crystal, symmetry, method, calculated band-gap energy [eV]
VRbS2, "C2/c, no. 15", HSE06, 1.59